First-principles data

[WC] AuCNS in R3m: calculated smallest direct gap = 1.250 eV
[SevenNet-l3i5 (machine-learned potential)] V3Mo in Cmcm, (1 1 0) face, thickness t = 9.8 Å: surface energy = 3.05 J/m2
[r2SCAN meta-GGA] Mg2NiAg in P4/mmm: formation energy = -0.14 eV/atom
[BEEF-vdW] PdPt2NiSi2 in P3m1 (remark: doubtful: it includes the strain energy of another functional's geometry): formation energy = -0.53 eV/atom
[r2SCAN+rVV10] Ga3Mo4Se10S in P321: calculated least direct gap = 1.44 eV
[HSE06 hybrid DFT] PrCuPb in P6_3/mmc, holes: Seebeck coefficient at 300 K (doping 1e+18 per cm³) = -5 μV/K, Seebeck coefficient at 300 K (doping 1e+19 per cm³) = -5 μV/K, Seebeck coefficient at 300 K (doping 1e+20 per cm³) = -5 μV/K, Seebeck coefficient at 300 K (doping 1e+21 per cm³) = -6 μV/K
[r2SCAN+rVV10] Mg3Zn12AlOF31 in P1: volume = 10.9 Å³/atom
[r2SCAN+rVV10] BaCa3Te4 in P6_3/mmc: vibrational free energy (50 K) = 20 meV/atom, vibrational free energy (100 K) = 14 meV/atom, vibrational free energy (200 K) = -13 meV/atom, vibrational free energy (298 K) = -52 meV/atom, vibrational free energy (600 K) = -214 meV/atom, vibrational free energy (1000 K) = -489 meV/atom